Computed values

orthorhombic Nb2MgO4 (No. 57), holes
functional: HSE06 + SOC
Seebeck coefficient α for a doping density of 1e+18/cm³ at 600 K: 537 μV/K
Seebeck coefficient α for a doping density of 1e+19/cm³ at 600 K: 341 μV/K
Seebeck coefficient α for a doping density of 1e+20/cm³ at 600 K: 160 μV/K
Seebeck coefficient α for a doping density of 1e+21/cm³ at 600 K: 51 μV/K